We ran DFT-r2SCAN on HfZrV2C2N2 [No. 12] (remark: another spin order may be lower) and found that its magnetic moment is 2.69 μB/formula unit.
When Cs2CdIBr3 [No. 11] is calculated with DFT-r2SCAN, the magnetic moment is 0.00 μB/formula unit.
When NiPt2Te3 [No. 12] is calculated with DFT-r2SCAN, the magnetic moment is 0.00 μB/formula unit.
When MoPt3 [Pm-3m] is calculated with r²SCAN+SOC, the magnetic moment is 2.05 μB/formula unit.
When Ni(BF4)F [No. 15] is calculated with r²SCAN+U+rVV10, the magnetic moment is 0.00 μB/formula unit.
When Ca2ZrTiO6 [No. 146] is calculated with DFT-r2SCAN, the magnetic moment is 0.00 μB/formula unit.
When Mn2Fe5Ni [Amm2] is calculated with DFT-PBE (remark: another spin order may be lower), the magnetic moment is 13.11 μB/formula unit.
We ran DFT-r2SCAN on ScZr2TlB5 [P-3m1] and found that its magnetic moment is 0.00 μB/formula unit.
When NiFe [No. 166] is calculated with WC, the magnetic moment is 3.26 μB/formula unit.
When TaNb4Bi [No. 59] is calculated with DFT-r2SCAN, the magnetic moment is 0.00 μB/formula unit.
When Fe4CoNi2 [R-3m] is calculated with DFT-PBE, the magnetic moment is 13.78 μB/formula unit.
When Ba3FeWN5 [No. 51] is calculated with DFT-r2SCAN, the magnetic moment is 0.00 μB/formula unit.
We ran WC on Fe3Ni [No. 65] and found that its magnetic moment is 7.37 μB/formula unit.
We ran r²SCAN+rVV10 on LaBiTe [No. 129] and found that its magnetic moment is 0.00 μB/formula unit.
We ran DFT-HSE06 on tetrasodium orthosilicate (Na4SiO4) [No. 63] and found that its magnetic moment is 0.00 μB/formula unit.
We ran mTASK on GdScO3 [P63/mmc] (remark: other calculations of this phase find no net moment) and found that its magnetic moment is 7.0 μB/formula unit.
We ran r²SCAN+rVV10 on KPt3PbS2 [No. 166] and found that its magnetic moment is 0.00 μB/formula unit.
We ran DFT-r2SCAN on Ba2CuZrN3 [No. 51] and found that its magnetic moment is 0.00 μB/formula unit.
When MnIr3 [No. 221] is calculated with DFT-r2SCAN (remark: other calculations of this phase find no net moment), the magnetic moment is 2.30 μB/formula unit.
When PbMnH2Cl8 [No. 12] is calculated with r²SCAN+U+rVV10, the magnetic moment is 0.00 μB/formula unit.
When Pr2Fe2O3Se2 [I4/mmm] is calculated with v2-sregTM (remark: other calculations of this phase find no net moment), the magnetic moment is 10.91 μB/formula unit.
When NiRh3O6 [R3] is calculated with DFT-r2SCAN, the magnetic moment is 1.02 μB/formula unit.
We ran r²SCAN+rVV10 on AlHF2 [No. 9] and found that its magnetic moment is 0.00 μB/formula unit.
We ran DFT-r2SCAN on GaTi3N2 [P63/mmc] and found that its magnetic moment is 0.00 μB/formula unit.
When Mn3Se4 [No. 227] is calculated with DFT-HSE06, the magnetic moment is 3.00 μB/formula unit.
We ran DFT-PBE on Ti5MnFe4Pt2 [No. 123] and found that its magnetic moment is 0.00 μB/formula unit.
We ran DFT-r2SCAN on LiPtF6 [No. 163] and found that its magnetic moment is 1.00 μB/formula unit.
When MgCd4O5 [I4/m] is calculated with DFT-r2SCAN, the magnetic moment is 0.00 μB/formula unit.
When TiCo2P2 [No. 139] is calculated with optPBE-vdW (remark: another spin order may be lower), the magnetic moment is 0.97 μB/formula unit.
When Zr4C2PCl2 [P63/mmc] is calculated with DFT-PBEsol, the magnetic moment is 0.00 μB/formula unit.
We ran PBE+U on CoBi2MnO6 [No. 15] and found that its magnetic moment is 6.0 μB/formula unit.
When Nb2Fe3Rh [No. 194] is calculated with DFT-r2SCAN, the magnetic moment is 0.00 μB/formula unit.